{"compound": "In5ScTi4", "space_group": "No. 123", "method": "optB88-vdW", "magnetic moment [μB/formula unit]": 0.00}
{"compound": "Ce3LiO16P4", "space_group": "No. 1", "method": "r2SCAN+U", "magnetic moment [μB/formula unit]": 1.00}
{"compound": "Li3Pa2S6U", "space_group": "No. 12", "method": "r2SCAN", "magnetic moment [μB/formula unit]": 0.00}
{"compound": "Cl4GdLi", "space_group": "No. 88", "method": "r2SCAN+rVV10", "remark": "the magnetic order is undecided", "magnetic moment [μB/formula unit]": 7.00}
{"compound": "Co8Sn", "space_group": "I4/mmm", "method": "r2SCAN", "magnetic moment [μB/formula unit]": 14.14}
{"compound": "half-Heusler FeTeTi", "method": "r2SCAN", "magnetic moment [μB/formula unit]": 0.00}
{"compound": "BCa2N3Sr", "space_group": "No. 123", "method": "r2SCAN", "magnetic moment [μB/formula unit]": 0.00}
{"compound": "HfO4Zn2", "space_group": "No. 31", "method": "r2SCAN", "magnetic moment [μB/formula unit]": 0.00}
{"compound": "CaSc2FeO6", "space_group": "R-3", "method": "PBEsol", "remark": "another spin order may be lower", "magnetic moment [μB/formula unit]": 2.0}
{"compound": "CrF4Rb2", "space_group": "No. 123", "method": "r2SCAN+U", "magnetic moment [μB/formula unit]": 0.00}
{"compound": "Co3RuY2", "space_group": "No. 166", "method": "PBEsol+SOC", "magnetic moment [μB/formula unit]": 2.80}
{"compound": "AlTaO4", "space_group": "Pbcn", "method": "HSE06", "magnetic moment [μB/formula unit]": 0.00}
{"compound": "MgAl2Se4", "space_group": "I-4", "method": "r2SCAN+rVV10", "magnetic moment [μB/formula unit]": 0.00}
{"compound": "CoMn", "space_group": "No. 123", "method": "PBE", "remark": "other calculations of this phase find no net moment", "magnetic moment [μB/formula unit]": 0.88}
{"compound": "F5K2Ni", "space_group": "No. 55", "method": "r2SCAN+U", "magnetic moment [μB/formula unit]": 0.00}
{"compound": "tungsten(III) chloride (WCl3)", "space_group": "No. 167", "method": "r2SCAN+U+rVV10", "magnetic moment [μB/formula unit]": 0.00}
{"compound": "FeCuO", "space_group": "P4/nmm", "method": "PBEsol+SOC", "remark": "not the ground state", "magnetic moment [μB/formula unit]": 3.07}
{"compound": "Mg3FeAl9Si5", "space_group": "P-62m", "method": "r2SCAN", "magnetic moment [μB/formula unit]": 0.00}
{"compound": "Ba3Ti2S6", "space_group": "I4/mmm", "method": "LDA", "magnetic moment [μB/formula unit]": 0.00}
{"compound": "AlCNi3", "space_group": "No. 221", "method": "r2SCAN", "magnetic moment [μB/formula unit]": 0.00}
{"compound": "CeRu4Sb12", "space_group": "Im-3", "method": "BLYP", "magnetic moment [μB/formula unit]": 0.23}
{"compound": "Ga20O48RuSc11", "space_group": "No. 22", "method": "r2SCAN", "remark": "the magnetic order is undecided", "magnetic moment [μB/formula unit]": 5.00}
{"compound": "CaLa3Te4", "space_group": "No. 221", "method": "r2SCAN", "magnetic moment [μB/formula unit]": 0.00}
{"compound": "CaFeO6Te", "space_group": "No. 149", "method": "r2SCAN+U", "magnetic moment [μB/formula unit]": 4.00}
{"compound": "Y4MgH6", "space_group": "I4/mmm", "method": "r2SCAN", "magnetic moment [μB/formula unit]": 0.00}
{"compound": "ReSSe3Sn", "space_group": "No. 6", "method": "r2SCAN+rVV10", "remark": "another spin order may be lower", "magnetic moment [μB/formula unit]": 1.60}
{"compound": "AsCsSn", "space_group": "No. 31", "method": "r2SCAN", "magnetic moment [μB/formula unit]": 0.00}
{"compound": "Co6H", "space_group": "No. 12", "method": "r2SCAN", "magnetic moment [μB/formula unit]": 10.86}
{"compound": "TaCo5", "space_group": "Cmmm", "method": "LDA", "magnetic moment [μB/formula unit]": 4.47}
{"compound": "Fe6NRh3", "space_group": "No. 166", "method": "r2SCAN", "magnetic moment [μB/formula unit]": 20.12}
{"compound": "lithium perrhenate (LiReO4)", "space_group": "No. 12", "method": "r2SCAN", "magnetic moment [μB/formula unit]": 0.00}
{"compound": "Bi2F12Rb3Sb", "space_group": "No. 33", "method": "r2SCAN", "magnetic moment [μB/formula unit]": 0.00}